According to DFT (r2SCAN), the (001) surface of Ba2AuTaO6 (P21/m) (remark: may be polar) has a surface energy of 0.9 J/m².

At the DFT (r2SCAN) level, the (0001) facet of PbZrO$_3$ (lead zirconium oxide) (R$\bar{3}$) shows a surface energy of 0.0 J/m².

At the DFT (r2SCAN) level, the (21-31) surface of Fe6Si2B (P-62m) shows a surface energy of 2.4 J/m².

At the DFT (r2SCAN) level, the (10$\bar{1}$0) facet of GdMn$_6$Ge$_6$ (gadolinium manganese germanide) (P6/mmm) shows a surface energy of 1.3 J/m².

At the DFT (r2SCAN) level, the (100) facet of half-Heusler ScPdBi shows a surface energy of 1.1 J/m².

At the r2SCAN+rVV10 level, the (112) facet of tetragonal scheelite BiVO$_4$ shows a surface energy of 0.7 J/m².

According to DFT (r2SCAN), the (10$\bar{1}$2) facet of BaMg$_2$P$_2$ (barium magnesium phosphide) (P$\bar{3}$m1) has a surface energy of 0.7 J/m².

At the MS-B86bl level, the (110) surface of Mg2RhAu (P4/mmm) (6.9 Å film) (remark: doubtful: it includes the strain energy of another functional's geometry) shows a surface energy of 1.3 J/m².